| Formula | Symmetry | Theory | Result |
|---|---|---|---|
| trigonal GdPtSbO6 | P312, no. 149 | DFT (r2SCAN) | shear modulus 68.0 GPa; modulus of elasticity 179 GPa; ν 0.32; calculated density 8.05 g/cm³; B 154 GPa; universal anisotropic index 0.48 |
| KZnBe3F9 | P-6c2 | r2SCAN+rVV10 | shear modulus 23 GPa; modulus of elasticity 61 GPa |
| orthorhombic Ni4Nb2O9 | Pbcn, no. 60 | r2SCAN+U | shear modulus 77 GPa; modulus of elasticity 201 GPa |
| cubic Lu4NiAu3Pb4 | P-43m, no. 215 | DFT (r2SCAN) | shear modulus 40 GPa; modulus of elasticity 103 GPa |
| orthorhombic Y7Fe2Se2 | Imm2, no. 44 | DFT (r2SCAN) | shear modulus 34.7 GPa; modulus of elasticity 87.0 GPa; ν 0.25; calculated density 5.32 g/cm³; B 58.9 GPa; universal anisotropic index 0.24 |
| tetragonal Sc5IrAg4 | P4/mmm, no. 123 | DFT (r2SCAN) | shear modulus 30.8 GPa; modulus of elasticity 83.9 GPa; ν 0.36; calculated density 7.34 g/cm³; B 100 GPa; universal anisotropic index 2.2 |
| orthorhombic WCoPt | Imm2, no. 44 | DFT (r2SCAN) | shear modulus 125 GPa; modulus of elasticity 325 GPa; ν 0.30; calculated density 17.5 g/cm³; B 275 GPa; universal anisotropic index 0.99 |
| tetragonal MgGa2Sn | P4/mmm, no. 123 | DFT (r2SCAN) | shear modulus 9.2 GPa; modulus of elasticity 26.0 GPa; ν 0.42; calculated density 5.71 g/cm³; B 54.2 GPa; universal anisotropic index 2.0 |
| monoclinic Co2Fe6VO8(PO4)3 | Pm, no. 6 | r2SCAN+U | shear modulus 49 GPa; modulus of elasticity 131 GPa |
| monoclinic Sr3Ir2Zn4 | C2/m, no. 12 | DFT (r2SCAN) | shear modulus 18.7 GPa; modulus of elasticity 49.9 GPa; ν 0.34; calculated density 7.17 g/cm³; B 49.7 GPa; universal anisotropic index 1.1 |
| rhombohedral LaYBiTe | R3m, no. 160 | r2SCAN+rVV10 | shear modulus 32.8 GPa; modulus of elasticity 83.1 GPa; ν 0.27; calculated density 7.21 g/cm³; B 60.0 GPa; universal anisotropic index 2.2 |
| Zr5CoSb3 | P63/mcm | DFT (r2SCAN) | shear modulus 71.6 GPa; modulus of elasticity 180 GPa; ν 0.26; calculated density 7.85 g/cm³; B 122 GPa; universal anisotropic index 0.10 |
| Na3UN3 | I4/mcm | DFT (r2SCAN) | shear modulus 56 GPa; modulus of elasticity 137 GPa |
| orthorhombic Ti2Ge3 | Cmce, no. 64 | DFT (r2SCAN) | shear modulus 60 GPa; modulus of elasticity 153 GPa |
| monoclinic Zn8PdSc15O32 | C2/m, no. 12 | DFT (r2SCAN) | shear modulus 76 GPa; modulus of elasticity 197 GPa |
| YMgCu4 | Cmmm | DFT (r2SCAN) | shear modulus 40 GPa; modulus of elasticity 104 GPa |
| hexagonal LaNiCu4 | P-6m2, no. 187 | DFT (r2SCAN) | shear modulus 41.4 GPa; modulus of elasticity 111 GPa; ν 0.34; calculated density 8.29 g/cm³; B 117 GPa; universal anisotropic index 0.12 |
| Mg3TiAu4 | Pmmm | DFT (r2SCAN) | shear modulus 38.0 GPa; modulus of elasticity 101 GPa; ν 0.34; calculated density 10.9 g/cm³; B 103 GPa; universal anisotropic index 1.4 |
| orthorhombic Rh3PdSi2 | Pmc2_1, no. 26 | DFT (r2SCAN) | shear modulus 58.3 GPa; modulus of elasticity 161 GPa; ν 0.38; calculated density 9.67 g/cm³; B 208 GPa; universal anisotropic index 1.7 |
| Y11Sn10 | I4/mmm | DFT (r2SCAN) | shear modulus 37.8 GPa; modulus of elasticity 95.4 GPa; ν 0.26; calculated density 6.21 g/cm³; B 66.4 GPa; universal anisotropic index 0.14 |
| tetragonal CrMn2Ir | P4/mmm, no. 123 | DFT (r2SCAN) | shear modulus 88.4 GPa; modulus of elasticity 223 GPa; ν 0.26; calculated density 10.5 g/cm³; B 155 GPa; universal anisotropic index 1.5 |
| monoclinic Ba3MnMo2O9 | C2, no. 5 | r2SCAN+U | shear modulus 70.5 GPa; modulus of elasticity 179 GPa; ν 0.27; calculated density 6.43 g/cm³; B 132 GPa; universal anisotropic index 0.06 |
| rhombohedral CoZrF6 | R-3 | r2SCAN+U | shear modulus 21.0 GPa; modulus of elasticity 38.2 GPa; ν -0.09; calculated density 3.64 g/cm³; B 7.1 GPa; universal anisotropic index 5.0 |
| AsPO5 | P212121 | DFT (r2SCAN) | shear modulus 76 GPa; modulus of elasticity 189 GPa |